[PET-OMat-S (machine-learned potential)] nickeline (NiAs) (P63/mmc): unit-cell volume = 57.48 Å³, number of atoms in the cell = 4, volume per atom = 14.37 Å³
[HSE06+D3] Bi2Sb4SeTe8 (Cm): volume of the unit cell = 973.8 Å³, number of atoms in the cell = 30, volume per atom = 32.46 Å³
[PET-OMat-S (machine-learned potential)] BeAg2SnSe4 (I-42m, No. 121): unit cell volume = 402.0 Å³, number of atoms in the cell = 16
[optB88-vdW] InF3 (R-3c, No. 167): conventional cell volume (hexagonal axes) = 347.3 Å³, number of atoms in the cell = 24
[r²SCAN] TaP (I41md, No. 109): unit cell volume (8 atoms) = 126.0 Å³, volume per atom = 15.75 Å³
[PET-MAD-S 1.6 (machine-learned potential)] NaAsTe2 (P4/mbm, No. 127): cell volume V (Z = 2) = 235.3 Å³
[HSE06] FePd2Pt2 (Cm, No. 8): conventional cell volume (10 atoms) = 147.6 Å³, volume per atom = 14.76 Å³
[r²SCAN] CaPdAgPb2 (I-4m2): cell volume (Z = 2) = 257.5 Å³
[r²SCAN] ordered Sr0.75Ca0.25O (Pm-3m, No. 221): cell volume = 132.0 Å³, number of atoms in the cell = 8, volume per atom = 16.50 Å³
[r²SCAN] BaTiO (Cmcm, No. 63): conventional cell volume = 3098 Å³, number of atoms in the cell = 120
[r²SCAN+rVV10] BaSr2Bi2 (P-3m1, No. 164): unit cell volume = 218.9 Å³, number of atoms in the cell = 5
[LDA] ZrTa2C3 (C2/c, No. 15): unit cell volume = 271.0 Å³, number of formula units Z = 4, volume per atom = 11.29 Å³